First-principles data

crystal & space group & theory & result \\
\hline
Cs₃AlF₆ (cesium hexafluoroaluminate) & R3̄, No. 148 & r²SCAN & cell volume V (hexagonal axes) 596.4 Å³; number of atoms in the cell 30 \\
La₆SeSO₆ & R3, No. 146 & HSE & cell volume V (hexagonal axes) 893.9 Å³; number of formula units Z 3; volume per atom 21.28 Å³ \\
SrLa2MnO6 & Cmcm & HSE & cell volume V (Z = 4) 590.0 Å³ \\
LiCaSn & P6̄m2, No. 187 & GGA-PBEsol & cell volume V (Z = 3) 217.7 Å³ \\
Ni₂Cd₃ & P3̄m1, No. 164 & GGA-PBEsol & cell volume V 84.29 Å³; number of atoms in the cell 5 \\
Ruddlesden-Popper Ca₃Ti₂O₇ & - & HSEsol & cell volume V (Z = 4) 554.9 Å³; volume per atom 11.56 Å³ \\
Pb₂YSbO₆ & C2, No. 5 & r²SCAN & cell volume V (20 atoms) 291.6 Å³ \\
Ca₃Ge & Cmcm, No. 63 & r²SCAN & cell volume V 526.1 Å³; number of formula units Z 4; volume per atom 32.88 Å³ \\
Mg2Rh5B2As & P4/mbm & r²SCAN & cell volume V (20 atoms) 256.0 Å³ \\
wurtzite beryllium selenide & P6₃mc, No. 186 & r²SCAN & cell volume V (4 atoms) 69.09 Å³ \\
SnTaS₂ & P6̄m2, No. 187 & r²SCAN & cell volume V (Z = 1) 84.00 Å³ \\
Be₇NbO₉F & P2, No. 3 & r²SCAN & cell volume V 608.4 Å³; number of atoms in the cell 72 \\